Formula	Symmetry	System	Method	Remark	Result	measured
rhombohedral Sr-Sc-Sn compound Sr3ScSn6	R-3c	-	r2SCAN meta-GGA	-	energy above the ground-state hull 74 meV per atom; cohesive energy (E_coh) 3.48 eV atom⁻¹; DOS at the Fermi level 0.55 per eV per atom; unrenormalised electronic heat capacity coefficient 12.9 mJ/(mol K²); theoretical density 5.60 g cm⁻³; formation enthalpy with spin-orbit coupling -0.589 eV atom⁻¹	-
cubic tungsten (W)	Pm-3n	-	Eliashberg theory (on r²SCAN's linear response, with PBEsol's spin-orbit correction)	-	r2SCAN electronic specific heat coefficient γ, including any spin-orbit correction 0.84 mJ/(mol K²); Tc (anisotropic Eliashberg, r2SCAN, any SOC correction included) 0.0 K; r2SCAN electron-phonon coupling constant λ including any spin-orbit correction 0.25; Tc from the isotropic Eliashberg equations using r2SCAN with any SOC correction applied 0.0 K; twice the first moment of the Eliashberg function α²F(ω) 93.9 meV²; r2SCAN logarithmically averaged phonon energy ħω_log, with the spin-orbit coupling correction if any 18.0 meV	W (bcc, Im-3m): Sommerfeld coefficient = 0.9 mJ/(mol K²)
orthorhombic Cr-Ir-Co compound CrIrCo2	Cmcm	(001) face, thickness t = 8.0 Å	PBEsol+DMFT	-	Sommerfeld coefficient 26.600 mJ/(mol K²)	-
trigonal Pd-Pt-Zn compound Pd2Pt3Zn4	P-3m1	-	r2SCAN meta-GGA	-	energy above the ground-state hull 44 meV per atom; cohesive energy (E_coh) 4.00 eV atom⁻¹; DOS at the Fermi level 0.24 per eV per atom; unrenormalised electronic heat capacity coefficient 5.22 mJ/(mol K²); theoretical density 13.73 g cm⁻³; formation enthalpy with spin-orbit coupling -0.516 eV atom⁻¹	-
tetragonal La4PSe3	I4/mmm	-	r²SCAN+rVV10	-	energy above the ground-state hull 11 meV per atom; cohesive energy (E_coh) 5.77 eV atom⁻¹; DOS at the Fermi level 0.48 per eV per atom; unrenormalised electronic heat capacity coefficient 9.04 mJ/(mol K²); theoretical density 6.12 g cm⁻³	-
rhombohedral zirconium disulfide (ZrS2)	R-3m	-	r²SCAN+rVV10	-	isochoric heat capacity CV at T = 50 K 14.7 J/(mol K); isochoric heat capacity CV at T = 100 K 36.6 J/(mol K); isochoric heat capacity CV at T = 200 K 60.0 J/(mol K); isochoric heat capacity CV at T = 298 K 67.5 J/(mol K); isochoric heat capacity CV at T = 600 K 72.9 J/(mol K); isochoric heat capacity CV at T = 1000 K 74.1 J/(mol K)	ZrS2 (P-3m1): heat capacity = 68.8 J/(mol K) (298 K)
orthorhombic Fe-Ni-Ir compound FeNi14Ir	Amm2	-	r2SCAN meta-GGA	-	energy above the ground-state hull 33 meV per atom; cohesive energy (E_coh) 4.81 eV atom⁻¹; DOS at the Fermi level 1.02 per eV per atom; unrenormalised electronic heat capacity coefficient 38.4 mJ/(mol K²); theoretical density 10.15 g cm⁻³; formation enthalpy with spin-orbit coupling -0.005 eV atom⁻¹	-
SrAlSbO4	P-1	-	PET-MAD, harmonic, on a structure that the potential relaxed and DFT didn't	-	ω_upper/ω_lower of the lowest phonon gap (MLIP, 1 if none) 1; ZPE (MLIP) 65.4 meV per atom; S_vib (298 K, MLIP) 151.9 J/(mol K)	-
tetragonal W-Pd-Ag compound WPd2Ag	P4/mmm	+0.75% (001) biaxial strain	PBEsol+DMFT	-	Sommerfeld coefficient 4.552 mJ/(mol K²)	-
MnCoP2	Pmc21	-	r²SCAN, harmonic	-	first phonon band gap edge ratio from r2SCAN (upper/lower, 1 when there is no gap) 1; zero-point energy (ZPE) calculated with r2SCAN 51.6 meV per atom; phonon entropy at 298 K calculated with r2SCAN 84.4 J/(mol K)	-
amorphous Zr51Al37La12 oxide	-	-	r²SCAN+rVV10	a learned potential made the glass	vibrational entropy S_vib at 300 K 2.13 k_B per atom; zero-point energy (ZPE) 74.0 meV per atom	-
tetragonal Ti-Ir-Zn compound Ti2Ir9Zn	P4/mmm	-	r2SCAN meta-GGA	-	energy above the ground-state hull 55 meV per atom; cohesive energy (E_coh) 6.76 eV atom⁻¹; DOS at the Fermi level 0.97 per eV per atom; unrenormalised electronic heat capacity coefficient 27.4 mJ/(mol K²); theoretical density 18.4 g cm⁻³; formation enthalpy with spin-orbit coupling -0.510 eV atom⁻¹	-
Y3Cu3Zn8	Immm	-	r2SCAN meta-GGA	-	energy above the ground-state hull 46 meV per atom; cohesive energy (E_coh) 2.89 eV atom⁻¹; DOS at the Fermi level 0.52 per eV per atom; unrenormalised electronic heat capacity coefficient 17.1 mJ/(mol K²); theoretical density 6.90 g cm⁻³	-
tetragonal Ni-Pt-Zn-Al compound NiPtZnAl	P4mm	-	r2SCAN meta-GGA	-	energy above the ground-state hull 35 meV per atom; cohesive energy (E_coh) 4.50 eV atom⁻¹; DOS at the Fermi level 0.39 per eV per atom; unrenormalised electronic heat capacity coefficient 3.64 mJ/(mol K²); theoretical density 11.09 g cm⁻³; formation enthalpy with spin-orbit coupling -0.631 eV atom⁻¹	-
tetragonal Sc-Rh-Al compound Sc5Rh4Al	P4/mmm	-	r2SCAN meta-GGA	-	energy above the ground-state hull 12 meV per atom; cohesive energy (E_coh) 5.50 eV atom⁻¹; DOS at the Fermi level 0.34 per eV per atom; unrenormalised electronic heat capacity coefficient 8.0 mJ/(mol K²); theoretical density 6.44 g cm⁻³	-
monoclinic copper mercury cobalt sulfide (CuHgCo2S4)	P2/m	-	PBEsol+DMFT	-	Sommerfeld coefficient 12.024 mJ/(mol K²)	-